First-principles data

| crystal | symmetry | method | remark | result |
|---|---|---|---|---|
| Sc2HfPt9 | P4/mmm, tetragonal | r2SCAN | - | mean Bader charge (Sc) 1.72 e; mean Bader charge (Hf) 2.00 e; mean Bader charge (Pt) -0.60 e |
| NaScIn2Br6 | R3, rhombohedral | r2SCAN+rVV10 | - | electrons per atom (filled shells, Sc 3d) 1.5; electrons per atom (filled shells, In 5s) 2.0; band centre from the valence band top (filled shells, In 5s) -2.13 eV; electrons per atom (filled shells, In 5p) 0.8; electrons per atom (filled shells, Br 4p) 5.4; band centre from the valence band top (filled shells, Br 4p) -2.22 eV |
| WMo2Te2Se2S2 | P3m1, trigonal | r2SCAN+rVV10 | has imaginary modes | most imaginary phonon frequency -9 cm-1 |
| CsAcSeS | P2/m | PBEsol | - | energy of formation -1.84 eV per atom |
| TbSnGe | Cmcm, orthorhombic | r2SCAN | - | shear modulus 45.4 GPa; Young's modulus 112 GPa; Poisson ratio 0.24; density 8.12 g/cm³; hydrostatic bulk modulus 68.8 GPa; universal anisotropy index 0.71 |
| Mg5HgSTe5 | Pmm2 | MACE-MPA-0 (machine-learned potential) | without LO-TO splitting | top optical phonon 284 cm⁻¹ |
| KTlTeF6 | P-31c, trigonal | r2SCAN | - | field gradient Vzz (Te) 2.50 ×10²¹ V/m²; field gradient's asymmetry (Te) 0.00; field gradient Vzz (F) 9.10 ×10²¹ V/m²; field gradient's asymmetry (F) 0.10 |
| MgHgSe2 | Pmn2_1, orthorhombic | r2SCAN and r2SCAN+rVV10 | - | largest Pockels coefficient 11.9 pm/V; largest n3r 219 pm/V; largest n3r over the permittivity along the field 16.6 pm/V |